r2SCAN+rVV10 run on C₆H₆BrNO (P2₁/c) finished: Vzz(O) = 25.3 ×10²¹ V/m², η of the EFG at O = 0.54, magnitude of the O quadrupole coupling constant = 15.6 MHz, max. NQR freq. (O) = 4.46 MHz, Vzz(N) = 3.31 ×10²¹ V/m², η of the EFG at N = 0.24